DFT results

1. UCuI6 (space group #5): r2SCAN+rVV10 me* 9.40 mₑ